Computed values

Task: estimate the PBEsol result for potassium thiogallate [I4/mcm, #140].
Answer: unit cell volume 360.6 Å³ and number of formula units Z 4

Q: What does r2SCAN give for potassium plumbite [P-1, #2]?
A: The unit cell volume (20 atoms) is 450.0 Å³ and the volume per atom is 22.50 Å³.

Task: estimate the LDA result for cotunnite-type lead bromide.
Answer: unit cell volume (12 atoms) 338.4 Å³ and volume per atom 28.20 Å³

Q: What does PET-OMat-S (machine-learned potential) give for Ag2CdSiSSe3 [Cm, #8]?
A: The unit cell volume is 408.0 Å³ and the number of formula units Z is 2.

Task: estimate the PET-MAD-S 1.6 (machine-learned potential) result for zinc-blende tin carbide.
Answer: unit cell volume 128.8 Å³, number of formula units Z 4 and volume per atom 16.10 Å³

Q: What does PBE give for MgTm4Ni [F-43m, #216]?
A: The unit cell volume is 2413 Å³ and the number of atoms in the cell is 96.

Task: estimate the SevenNet-l3i5+D3(BJ) (machine-learned potential) result for In3GaN4 [P-43m, #215].
Answer: unit cell volume 117.1 Å³ and number of formula units Z 1

Q: What does PBEsol give for InGa3N3Sb [Pm, #6]?
A: The unit cell volume (Z = 1) is 133.4 Å³.